{"formula": "Li2Te7", "sg": "P-3m1", "xc": "r²SCAN+D4", "net spin moment [μ_B/atom]": 0.0}
{"formula": "Tl2PbPaBr8", "sg": "P2/m", "xc": "r²SCAN+rVV10", "net spin moment [μ_B/atom]": 0.1}
{"formula": "RuWO5", "sg": "I4mm", "xc": "OFR2", "net spin moment [μ_B/atom]": 0.2}
{"formula": "Cs2NiPd3F12", "sg": "C2/m", "xc": "r²SCAN+U", "net spin moment [μ_B/atom]": 0.0}
{"formula": "Ni14Pd2B", "sg": "I4/mmm", "xc": "DFT (r2SCAN)", "remark": "the magnetic order is undecided", "net spin moment [μ_B/atom]": 0.5}
{"formula": "PbFePa2O8", "sg": "I-4", "xc": "DFT (r2SCAN)", "net spin moment [μ_B/atom]": 0.4}
{"formula": "Fe2Pd5Zn", "sg": "Pbam", "xc": "DFT (r2SCAN)", "net spin moment [μ_B/atom]": 0.0}
{"formula": "MgMoTeO6", "sg": "P2_12_12", "xc": "r²SCAN+rVV10", "net spin moment [μ_B/atom]": 0.0}
{"formula": "2H-CuAlO2", "sg": "P63/mmc", "xc": "r²SCAN+U+rVV10", "net spin moment [μ_B/atom]": 0.0}
{"formula": "Pt2Pd2Fe5", "sg": "C2/m", "xc": "DFT (PBEsol)", "net spin moment [μ_B/atom]": 1.7}
{"formula": "Rb3Ag2CrBr9", "sg": "P-3m1", "xc": "r²SCAN+U+rVV10", "net spin moment [μ_B/atom]": 0.3}
{"formula": "Ga8TiGe3Br32", "sg": "C2/m", "xc": "rev-vdW-DF2", "remark": "the magnetic order is undecided", "net spin moment [μ_B/atom]": 0.0}